Ca2Zn2SiAs (space group P-6m2, no. 187)
functional: PET-OMAD-S (machine-learned potential)
B0: 54 GPa

SrNi3Si2 (space group P63/mmc, no. 194)
functional: r2SCAN
B0: 110 GPa